First-principles data

Compound & Space group & Method & Remark & Net moment [μB/formula unit] \\
\hline
In2W2O7 & P-1 & DFT (r2SCAN) & - & 0.00 \\
CaTh3CN3 & Pm-3m, No. 221 & HSEsol & - & 0.00 \\
Ti2CuAuSi2 & P-4m2, No. 115 & DFT (r2SCAN) & - & 0.00 \\
Fe5Te2O12 & P-1, No. 2 & r²SCAN+U & - & 2.00 \\
MnNbS5 & P21/m, No. 11 & r²SCAN+rVV10 & - & 0.00 \\
Ta2VBi & I4/mcm, No. 140 & r²SCAN+rVV10 & - & 0.00 \\
NdPd2Sn2 & I4/mmm, No. 139 & DFT-PBEsol & another spin order may be lower & 3.61 \\
MnPt4Ni4 & I4/mmm, No. 139 & DFT (r2SCAN) & - & 7.84 \\
LaYNi2Te5 & P2/m & r²SCAN+rVV10 & - & 0.00 \\
Rb2SrMgP2 & Ibam, No. 72 & r²SCAN+rVV10 & - & 0.00 \\
Co9Mn5 & P3m1 & DFT-PBEsol & another spin order may be lower & 6.13 \\
Co2PtNi3 & P3m1, No. 156 & PBEsol+SOC & another spin order may be lower & 5.65 \\
GeVCSn & P-4m2, No. 115 & DFT (LDA) & another spin order may be lower & 0.72 \\
La2CrIr3P4 & P-4m2, No. 115 & DFT (r2SCAN) & - & 0.00 \\
Mg3Co2Ga7 & C2/c, No. 15 & DFT (r2SCAN) & - & 0.00 \\
Co2Cu & P-3m1, No. 164 & DFT (r2SCAN) & the magnetic order is undecided & 0.00 \\